According to r2SCAN meta-GGA, MnPd7P2 (manganese palladium phosphide) in I4/mmm, #139 has a cell volume of 301.4 Å³ and a number of formula units Z of 2.
At the DFT (PBEsol) level, Y5GaN6 in P2/m shows a cell volume (Z = 1) of 163.7 Å³.